DFT results

r²SCAN run on CoLaSi2 (R-3m) finished: enthalpy of formation = -0.7 eV atom⁻¹
rVV10 run on CsCl-type IrZr finished: enthalpy of formation = -0.8 eV atom⁻¹
r²SCAN run on RuAs4 (C2221) finished: enthalpy of formation = -0.2 eV atom⁻¹
r²SCAN run on Ag2MgSr (Pmma) finished: enthalpy of formation = -0.1 eV atom⁻¹
MACE-MPA-0 (machine-learned potential) run on Co3TiB (Pm-3m) finished: enthalpy of formation = -0.3 eV atom⁻¹
SCAN run on Al4B2N4AsP (Cm) (remark: doubtful: it includes the strain energy of another functional's geometry) finished: enthalpy of formation = -0.9 eV atom⁻¹
r²SCAN+rVV10+SOC run on PbGeS2 (Amm2) finished: enthalpy of formation = -0.4 eV atom⁻¹
r²SCAN+D3(BJ) run on ZnBi2F12 (P-1) finished: enthalpy of formation = -2.1 eV atom⁻¹